Computed values

When Fe2 O1 Y1 [No. 74] is calculated with PBEsol+DMFT (remark: doubtful: the result may have an error that comes from the set-up or the analysis), the electronic specific heat coefficient is 53.24 mJ/(mol K²).
We ran PBEsol+DMFT on Ni5 Pd1 Se8 [No. 216] and found that its electronic specific heat coefficient is 26.60 mJ/(mol K²).
We ran PBEsol+DMFT on Co5 Ru1 [No. 189] and found that its electronic specific heat coefficient is 36.666 mJ/(mol K²).
We ran PBEsol+DMFT on As1 Cu1 Se4 [No. 12] (+1.8% shear strain between [100] and [010]) and found that its electronic specific heat coefficient is 7.200 mJ/(mol K²).